Task: estimate the r²SCAN+rVV10 result for LiAs2O3Cl (P6mm).
Answer: total magnetic moment 0.00 μB per formula unit

Task: estimate the r2SCAN result for GdGaAl (Imm2).
Answer: magnetic moment 7.8 μB/formula unit